Computed values

Ba3Fe2Ge4O14 in No. 5 by r2SCAN+U and HSE06 -> max. polar LO freq. 857 1/cm
HfFeRuSi in No. 216 by r²SCAN -> max. polar LO freq. 338 1/cm